{"formula": "trigonal Ba3Nb2SnO9", "sg": "P-3m1, No. 164", "case": "+2% biaxial strain in the (10-10) plane, other dimensions held", "xc": "PBEsol+DMFT", "Sommerfeld coefficient [mJ/(mol K²)]": 25.89}
{"formula": "monoclinic NbSn2PtS8", "sg": "P2/m, No. 10", "xc": "PBEsol+DMFT", "Sommerfeld coefficient [mJ/(mol K²)]": 15.60}
{"formula": "TiVAlN", "sg": "P-6m2", "xc": "PBEsol+DMFT", "Sommerfeld coefficient [mJ/(mol K²)]": 8.684}
{"formula": "trigonal CoAu2Ga2", "sg": "P3m1, No. 156", "xc": "PBEsol+DMFT", "Sommerfeld coefficient [mJ/(mol K²)]": 13.160}
{"formula": "tetragonal CaFe2C2", "sg": "I4/mmm, No. 139", "xc": "PBEsol+DMFT", "Sommerfeld coefficient [mJ/(mol K²)]": 6.480}
{"formula": "tetragonal SrCa2LaNi", "sg": "P4/mmm, No. 123", "xc": "PBEsol+DMFT", "Sommerfeld coefficient [mJ/(mol K²)]": 7.195}
{"formula": "monoclinic CrCo2", "sg": "Cm, No. 8", "xc": "PBEsol+DMFT", "Sommerfeld coefficient [mJ/(mol K²)]": 14.967}
{"formula": "Ni3Sb", "sg": "I4/mmm", "xc": "PBEsol+DMFT", "Sommerfeld coefficient [mJ/(mol K²)]": 10.964}
{"formula": "trigonal ordered Hf0.5Zr0.5Ni2", "sg": "P-3m1, No. 164", "xc": "PBEsol+DMFT", "Sommerfeld coefficient [mJ/(mol K²)]": 7.113}
{"formula": "hexagonal RuZn2Ga", "sg": "P6_3/mmc, No. 194", "xc": "PBEsol+DMFT", "Sommerfeld coefficient [mJ/(mol K²)]": 3.524}
{"formula": "trigonal Hf2VSSe5", "sg": "P3m1, No. 156", "case": "on the lattice of Hf2SnSSe5", "xc": "PBEsol+DMFT", "Sommerfeld coefficient [mJ/(mol K²)]": 60.876}
{"formula": "tetragonal RhNi6Au", "sg": "P4/mmm, No. 123", "xc": "PBEsol+DMFT", "Sommerfeld coefficient [mJ/(mol K²)]": 74.480}
{"formula": "γ′-Ni3Al", "sg": "Pm-3m, No. 221", "case": "-0.8% biaxial strain in the (001) plane", "xc": "PBEsol+DMFT", "Sommerfeld coefficient [mJ/(mol K²)]": 21.016, "experiment": "unstrained Ni3Al (Pm-3m): Sommerfeld coefficient = 35.732 mJ/(mol K²)"}
{"formula": "PtNi2", "sg": "P-3m1", "case": "on the lattice of CoNi2", "xc": "PBEsol+DMFT", "Sommerfeld coefficient [mJ/(mol K²)]": 20.052}
{"formula": "cubic Ba2PtFeZn6", "sg": "Fm-3m, No. 225", "case": "at 8 GPa", "xc": "PBEsol+DMFT", "Sommerfeld coefficient [mJ/(mol K²)]": 14.34}
{"formula": "hexagonal Y3FeAl5", "sg": "P-62m, No. 189", "xc": "PBEsol+DMFT", "remark": "not the ground state", "Sommerfeld coefficient [mJ/(mol K²)]": 33.660}